Simulation summary

Cu3SbTe4 in I-42m by r²SCAN+rVV10 => magnetic moment per formula unit 0.00 μB